First-principles data

Q: What does r2SCAN+rVV10 give for SbS6IF6 (#13)?
A: The Bader volume averaged over Sb sites is 8.2 Å^3, the Bader volume averaged over S sites is 22.8 Å^3, the Bader volume averaged over I sites is 36.9 Å^3 and the Bader volume averaged over F sites is 16.5 Å^3.

Q: What does r2SCAN+rVV10 give for La4AsP3 (#65)?
A: The real dielectric function ε1(633 nm) is 8.2 and the imaginary part of the dielectric function at 633 nm is 8.3.

Task: estimate the r2SCAN+rVV10 result for CaAgBr4 (#14).
Answer: Vzz at the Ag nucleus -5.46 ×10²¹ V/m², Ag-site field-gradient asymmetry parameter 0.08, Vzz at the Ca nucleus -1.39 ×10²¹ V/m², Ca-site field-gradient asymmetry parameter 0.29, Ca quadrupolar coupling magnitude 1.37 MHz and highest Ca NQR frequency 0.291 MHz

Q: What does PBEsol give for ScPd2Mg2 (#164) (lattice fixed to that of ScPd2In2)?
A: The 300 K lattice-scattering resistivity in the basal plane is 14.28 μΩ-cm, the phonon-limited resistivity along the c axis at room temperature is 14.50 μΩ-cm, the EPC constant λ is 0.313 and the mean free path of electrons at room temperature is 9.162 nm.

Task: estimate the r2SCAN+rVV10 result for CsSbSe2 (#14).
Answer: second-order elastic constant C44 12.4 GPa, second-order elastic constant C55 7.9 GPa, second-order elastic constant C66 9.7 GPa, second-order elastic constant C15 -5.0 GPa, second-order elastic constant C25 -0.7 GPa and second-order elastic constant C35 4.5 GPa

Q: What does r²SCAN give for Zr2Ti2In (#139)?
A: The average Zr Bader charge is 0.29 e and the average In Bader charge is -0.82 e.

Q: What does r²SCAN give for a (10-11) slab of CaMgPt2Si2 (#164) (outermost layer Pt, subsurface Si)?
A: The workfunction is 4.2 eV.

Task: estimate the r²SCAN result for Ac2PtZn3 (#25).
Answer: reflectance at 450 nm 42 %, reflectance at 550 nm 70 %, reflectance at 633 nm 73 % and reflectance at 650 nm 73 %

Task: estimate the HSE06 result for the (11-20) surface of InGaAl3Sb5 (R3m) (4.4 Å film).
Answer: calculated energy band gap 1.9 eV

Task: estimate the r²SCAN result for Fe2VSn (Fm-3m).
Answer: N(EF) with SOC 0.48 per eV per atom

Q: What does r²SCAN give for TiRhIrAl (#216)?
A: The CIELAB lightness L* is 75, the CIELAB a* is 0.00, the b* is 6 and the C* (CIELAB color) is 6.

Task: estimate the r²SCAN result for Ho3Pd4Ge4 (#71).
Answer: Bader volume averaged over Ho sites 15.9 Å^3, Bader volume averaged over Pd sites 19.2 Å^3 and Bader volume averaged over Ge sites 19.4 Å^3

Q: What does r2SCAN+U shifted to the HSE06 gap give for Li2CrVO4 (#10)?
A: The refractive index extrapolated to infinite wavelength is 2.07, the electronic dielectric constant is 4.29, the real refractive index (589 nm) is 2.15, the static electronic birefringence is 0.281, the birefringence value (Δn) at λ = 589 nm is 0.394 and the direct-transition absorption onset at α = 1 × 10⁴ cm⁻¹ is 3.05 eV.

Q: What does PBEsol give for BaSr5Si2O10 (#42) (-2.4% (001) biaxial strain)?
A: The E(ε) − E(0) is 8.918 meV/atom and the direction-averaged in-plane stress σip (positive for tension) is -4.234 GPa.

Q: What does r²SCAN give for Be2Zn3CdSe4Te2 (#1)?
A: The one-third of the trace of the high-frequency dielectric tensor is 6.675 and the long-wavelength index of refraction (isotropic average) is 2.583.

Q: What does r2SCAN+rVV10 give for TlAcSe2 (#166)?
A: The average Tl Bader charge is 0.55 e, the average Ac Bader charge is 1.99 e and the average Se Bader charge is -1.27 e.

Q: What does a dielectric-dependent hybrid + SOC give for the interface of SrSn0.75Ti0.25O3 with PbHf0.5Ti0.5O3, strained to SrSn0.75Ti0.25O3 (001) (remark: this method failed a lab check: barrier for electrons)?
A: The conduction band discontinuity ΔEc (positive if higher in PbHf0.5Ti0.5O3) is -0.684 eV.

Task: estimate the r2SCAN + SOC result for electron transport in grossite calcium dialuminate.
Answer: maximum power factor per unit relaxation time (PF/τ) at room temperature 2.8 ×10¹⁰ W/(m K² s), maximum power factor per unit relaxation time (PF/τ) at 600 K 7.7 ×10¹⁰ W/(m K² s) and maximum power factor per unit relaxation time (PF/τ) at 900 K 14 ×10¹⁰ W/(m K² s)

Task: estimate the r²SCAN result for MnPt3Cu (#63).
Answer: second-order elastic constant C11 288 GPa, second-order elastic constant C12 163 GPa, second-order elastic constant C13 188 GPa, second-order elastic constant C22 264 GPa, second-order elastic constant C23 169 GPa and second-order elastic constant C33 284 GPa

Q: What does r²SCAN give for a (10-10) slab of Ba3CaIr2O9 (#164) (outermost layer BaCaO, subsurface 2 O)?
A: The workfunction is 1.3 eV.

Q: What does r²SCAN give for Sc6Sn2C (#225)?
A: The number of interstitial electrons per formula unit is 0.45.

Q: What does r²SCAN give for MgIn2Sn3 (#65)?
A: The volume-specific absorption cross-section σ_abs/V of a small sphere in H₂O (400–700 nm) is 6.6 μm²/μm³ and the volume-specific absorption cross-section σ_abs/V of a small sphere in H₂O (700–1350 nm) is 2.2 μm²/μm³.

Q: What does r2SCAN+rVV10 give for Cs2PbCu2Cl6 (#12)?
A: The occupied Cu 3d band centre relative to the VBM is -0.89 eV, the number of electrons in occupied 3p states per Cl atom is 5.6 and the occupied Cl 3p band centre relative to the VBM is -3.55 eV.

Q: What does r2SCAN+U and HSE06 give for Y2VO5 (#15)?
A: The ωLO,max is 880 cm-1.

Q: What does r²SCAN give for LiTaO2 (#194) (at T = 300 K)?
A: The cubic force at classical thermal amplitudes (% of harmonic) is 12, the 100 × τ_4ph⁻¹/τ_total⁻¹ for heat-carrying modes is 8 and the tunnelling contribution as a percentage of thermal conductivity is 0.00.

Q: What does r²SCAN give for Sr2AuP (#225)?
A: The effective mass of electrons is 0.17 m_e.

Task: estimate the GFN1-xTB (tight binding) result for TiSi3C4 (#38) (remark: doubtful).
Answer: harmonic average of the effective mass of holes over crystal directions 3.480 m_e

Q: What does r²SCAN give for Sr2Pt4ZnSb3 (#115)?
A: The free-carrier plasma energy without interband screening is 4.31 eV, the smallest eigenvalue of the unscreened plasma frequency tensor is 3.57 eV, the lowest volume plasmon energy Ep is 13.34 eV, the Q_LSP (−ε′/ε″) at 633 nm is 0.11, the solar absorptivity of the opaque material is 44 % and the VLT (10 nm film) is 34 %.

Task: estimate the r2SCAN with HSE06 band edges result for Tb on Sr's site in Sr2ZrO4 (Pbam) (remark: further charges may be stable; 4f levels left out).
Answer: transition level ε(+1/0) measured from the VBM 4.61 eV and transition level ε(+1/0) measured down from the CBM 0.50 eV

Q: What does SevenNet-0 (machine-learned potential) give for MgGeP2 (I-42d) (+1% biaxial strain in the (100) plane)?
A: The lowest Γ-point phonon frequency excluding acoustic modes (imaginary reported as negative) is 102.6 cm-1.

Q: What does r2SCAN+rVV10 give for rocksalt europium telluride?
A: The DOS at EF is 0.20 per eV per atom.

Task: estimate the r2SCAN+rVV10 result for La7C3I10 (P-1).
Answer: calculated energy band gap 0.0 eV